formula & symmetry & case & experimental value & method & remark & result \\
\hline
ScAsS$_{3}$ & #62 & small electron polaron & - & r²SCAN+rVV10 & no self-trapped carrier was found & polaron binding energy 0.00 eV \\
PdSnSb$_{2}$ & #65 & - & - & DFT-r2SCAN & - & lowest Γ-point phonon frequency excluding acoustic modes (imaginary reported as negative) 56.35 1/cm \\
Zr$_{3}$In$_{2}$Zn & #123 & - & - & DFT-HSE06 & - & formation enthalpy -0.35 eV/atom \\
Li2Co(CO3)(SO4) & P21/m & - & - & r²SCAN+U & - & electron occupation of the 3d subshell per cobalt atom 7.2; centroid of the occupied Co 3d PDOS (E$_{VBM}$ = 0) -2.33 eV; electron occupation of the 2p subshell per carbon atom 1.4; centroid of the occupied C 2p PDOS (E$_{VBM}$ = 0) -6.16 eV; electron occupation of the 3p subshell per sulfur atom 1.2; centroid of the occupied S 3p PDOS (E$_{VBM}$ = 0) -7.14 eV \\
interface between a-Si$_{0.8}$Zn$_{0.2}$O$_{1.8}$ and 4H-SiC & - & - & - & DFT-r2SCAN & a learned potential made the glass & gate dielectric density 2.580 g/cm3; optical permittivity of the dielectric 2.263 \\
Y$_{2}$ScGa$_{2}$ & #127 & - & - & DFT-r2SCAN & - & real dielectric function ε$_{1}$(633 nm) -5.3; ε$_{2}$ at 633 nm 11 \\
RbPbFeBr5 & C2/c & - & - & r²SCAN+U+rVV10 & - & nearest-neighbour Fe–Br distance 2.46 Å; nearest-neighbour Pb–Br distance 2.90 Å; nearest-neighbour Rb–Br distance 3.31 Å \\
Na$_{2}$InCrF$_{8}$ & #65 & - & - & r²SCAN+U & - & opposite-spin valence band edge below the VBM 2.05 eV; fully spin-polarised energy range at the bottom of the conduction band 0.18 eV \\
SrI2 & P-3m1 & - & SrI2 (SrI2 type): formation enthalpy = -561 kJ/mol, or -1.94 eV/atom & HSE06+D3 & - & formation enthalpy -1.90 eV/atom \\
Ba$_{2}$MnF$_{6}$ & #164 & - & - & r²SCAN+U & - & formation enthalpy -3.77 eV/atom \\
Ag(111) on WO$_{3}$(010) & - & - & - & r²SCAN+rVV10 & this method failed a lab check: a work of adhesion's change between two substrates & work of separation 0.630 J/m2; work of adhesion (capped at twice the metal surface energy) 0.628 J/m2; wetting angle θ 120 degrees \\
NbAs & I41md & Nb 3d5/2 core level & - & DFT-HSE06 & The crystal has few states at the Fermi level, so the lifted electron may raise that level in the supercell, and the energy with it. In r2SCAN such crystals' lines lay up to 0.8 eV above those with the electron taken out & core-level binding energy referenced to the Fermi level 202.32 eV \\
Na2ZnSn2S6 & Fdd2 & at 300 K & - & r²SCAN+rVV10 & - & wavenumber below which vibrational modes carry 50% of the heat current 29 1/cm; wavenumber below which vibrational modes carry 90% of the heat current 143 1/cm \\
CsAg2SnCl8 & P-1 & - & - & r²SCAN+rVV10 & - & energy offset ΔE to the next same-spin valence band 0.10 eV \\
fergusonite yttrium niobate & #15 & - & - & DFT-r2SCAN & - & total magnetic moment per atom 0.00 μB per atom \\
SnF$_{3}$ & #225 & - & - & r²SCAN shifted to the HSE06 gap & - & direct-transition absorption onset at α = 10 × 10⁴ cm⁻¹ 4.70 eV; direct optical absorption coefficient α at λ = 589 nm 0.00 per μm; theoretical maximum power conversion efficiency of a 0.5 μm thick solar cell from direct absorption 0.0 % \\
TaPt$_{2}$ & #63 & - & - & PBEsol + spin-orbit coupling & - & superconducting energy gap 0.015 meV; λ$_{L}$ 59 nm; coherence length ξ 4900 nm; γ (with electron-phonon mass enhancement) 3.6 mJ/(K² mol of formula units); total density of states at E$_{F}$ (spin up + spin down) 0.37 per eV per atom; ħΩ_p 3.9 eV \\
CsV2TeO8 & P-3 & - & - & DFT-r2SCAN & - & imaginary part of the interband dielectric function at 3 eV 1.9; imaginary part of the interband dielectric function at 5 eV 2.5 \\
ThReB$_{4}$ & #65 & - & - & DFT-r2SCAN & - & CIELAB lightness L* 70; CIE a* 2; b* -1; C* (CIELAB color) 2 \\
C$_{4}$H$_{2}$CoN$_{2}$O$_{5}$S & #4 & - & - & r²SCAN+rVV10 & - & mean Bader effective charge Q$_{B}$ of Co 1.46 e; mean Bader effective charge Q$_{B}$ of C 1.17 e; mean Bader effective charge Q$_{B}$ of O -1.25 e; mean Bader effective charge Q$_{B}$ of N -1.36 e; mean Bader effective charge Q$_{B}$ of H 0.65 e; mean Bader effective charge Q$_{B}$ of S 1.51 e \\
Sr$_{2}$Mg$_{3}$Pd$_{2}$ & #12 & - & - & DFT-r2SCAN & - & principal EFG component V$_{zz}$ at the Sr site -5.05 ×10²¹ V/m²; strontium electric field gradient (EFG) asymmetry parameter 0.47; absolute value of the nuclear quadrupole coupling constant of strontium 37.2 MHz; frequency of the uppermost Sr NQR line 6.09 MHz; principal EFG component V$_{zz}$ at the Pd site -5.73 ×10²¹ V/m²; palladium electric field gradient (EFG) asymmetry parameter 0.89 \\
Ba3HfZr2P6 & C2/m & - & - & DFT (LDA) & - & computed bandgap 0.00 eV \\
Sc4Rh2In5 & P2/m & - & - & DFT-r2SCAN & - & principal EFG component V$_{zz}$ at the Rh site 10.3 ×10²¹ V/m²; rhodium electric field gradient (EFG) asymmetry parameter 0.58 \\
V$_{3}$Cr$_{2}$ & #139 & (001) face & - & the study of adsorption in BEEF-vdW (on RPBE's structures) & - & σ$_{BEEF}$-vdW(ΔE$_{ads}$(H)) 0.09 eV \\
La5Ag5Zn2 & C2/m & - & - & DFT-r2SCAN & - & imaginary part of the interband dielectric function at 0.5 eV 100; imaginary part of the interband dielectric function at 0.75 eV 64; imaginary part of the interband dielectric function at 1 eV 44; imaginary part of the interband dielectric function at 1.25 eV 29; imaginary part of the interband dielectric function at 1.5 eV 22; imaginary part of the interband dielectric function at 2 eV 11 \\
AgCuZnTiSe$_{4}$ & #82 & - & - & HSE12 & - & conduction-band effective mass 0.70 m_e \\
rock salt hafnium carbide & - & - & - & DFT-r2SCAN & - & exothermicity of the reaction with Mg(s) 0.00 eV per Mg atom; first-step mass gain due to Mg uptake 0.0 % \\
PdPtCu6 & P4/mmm & - & - & DFT-r2SCAN & - & principal EFG component V$_{zz}$ at the Pd site 0.08 ×10²¹ V/m²; palladium electric field gradient (EFG) asymmetry parameter 0.00; absolute value of the nuclear quadrupole coupling constant of palladium 1.33 MHz; frequency of the uppermost Pd NQR line 0.399 MHz \\
Sr$_{6}$IrZn & #12 & - & - & r²SCAN+rVV10 & - & average volume per atom 44.1 Å^3/atom \\
SrFeP2O7 & P21/c & (001) surface, ending in O over Sr, from the bulk band edges & - & DFT-HSE06 & - & surface ionization potential 5.76 eV \\
Ni$_{2}$Ir & #164 & - & - & DFT-r2SCAN & - & shortest Ni–Ni distance 2.47 Å; nearest-neighbour Ni–Ir distance 2.59 Å \\
Ba4In3 & R-3 & - & - & DFT-r2SCAN & - & stiffness matrix element C$_{15}$ 3.0 GPa \\